Computed values

silver arsenide Ag2As3 [#12] by HSE06+SOC -> intrinsic S at 600 K -280 μV K⁻¹, intrinsic S at 900 K -209 μV K⁻¹
LaAsS [#62] by HSE06+SOC -> intrinsic S at 300 K -23 μV K⁻¹, intrinsic S at 600 K -27 μV K⁻¹, intrinsic S at 900 K -29 μV K⁻¹